First-principles data

Compound & Space group & Theory & Unit-cell volume [Å³] & Number of atoms in the cell \\
\hline
HgY & Pm-3m & r²SCAN & 50.88 & 2 \\